[r²SCAN+rVV10] YScTe3 (space group P21/m): C46 = 2.7 GPa
[r²SCAN+U] CrMn2O6Ta (space group R3): C15 = -4.4 GPa